Calculated properties

hexagonal Ca7H12I2 in P-6, no. 174 by r²SCAN -> average electron effective mass 3.20 m₀
monoclinic barium strontium titanium selenide (BaSrTiSe4) in P2_1/m, no. 11 by GGA-PBEsol -> average electron effective mass 1.04 m₀
tetragonal rubidium thallium calcium chloride (RbTlCaCl4) in I4mm, no. 107 by r2SCAN+rVV10 -> average electron effective mass 1.00 m₀
trigonal zinc cobalt manganese fluoride (ZnCoMnF6) in P-31c, no. 163 by r2SCAN+U -> average electron effective mass 0.56 m₀
triclinic CH7In3O in P-1, no. 2 by rVV10 -> average electron effective mass 0.70 m₀
orthorhombic cesium rubidium manganese oxide (Cs2RbMnO4) in Imm2, no. 44 by r²SCAN (remark: doubtful) -> average electron effective mass 5.29 m₀
rhombohedral intermetallic CsRb2Au3Bi2 in R-3m, no. 166 by HSE -> average electron effective mass 0.31 m₀
tetragonal indium gallium selenide (InGaSe2) in P4_2/m, no. 84 by DFT-LDA -> average electron effective mass 0.25 m₀
cubic cesium lithium thulium bromide (Cs2LiTmBr6) in Fm-3m, no. 225 by r2SCAN+rVV10 -> average electron effective mass 1.30 m₀
Rb2BaCaCl6 in P21/c by r2SCAN+rVV10 -> average electron effective mass 0.44 m₀
orthorhombic indium niobium telluride (InNb4Te8) in Imm2, no. 44 by r2SCAN+rVV10 -> average electron effective mass 1.10 m₀
rhombohedral Y2OH4 in R-3m, no. 166 by r²SCAN -> average electron effective mass 0.95 m₀
MgCaTe2 in P4/mmm by r²SCAN -> average electron effective mass 0.22 m₀
monoclinic MoO8P2 in P2_1/c, no. 14 by r²SCAN -> average electron effective mass 4.70 m₀
triclinic C15H16O5 in P-1, no. 2 by r2SCAN+rVV10 -> average electron effective mass 9.00 m₀
triclinic BiAg3Sb2S6 in P-1, no. 2 by r²SCAN -> average electron effective mass 0.65 m₀
orthorhombic radium strontium tantalum oxide (RaSrTa2O7) in Immm, no. 71 by r²SCAN -> average electron effective mass 0.50 m₀
monoclinic gallium vanadium oxide (GaV3O9) in C2/c, no. 15 by r²SCAN -> average electron effective mass 4.30 m₀
orthorhombic Ga2InBP3Sb in Amm2, no. 38 by r²SCAN -> average electron effective mass 0.29 m₀
orthorhombic CsCdCmTe3 in Cmcm, no. 63 by r2SCAN+rVV10 -> average electron effective mass 5.80 m₀
SrCa2PdO5 in Immm by r²SCAN -> average electron effective mass 0.32 m₀
Zn12SbAs7O24 in P1 by r²SCAN -> average electron effective mass 2.99 m₀
trigonal ScGe2SbTe5 in P3m1, no. 156 by r2SCAN+rVV10 -> average electron effective mass 0.33 m₀
tetragonal magnesium boronitride (Mg3BN3) in P4/mmm, no. 123 by r²SCAN -> average electron effective mass 0.30 m₀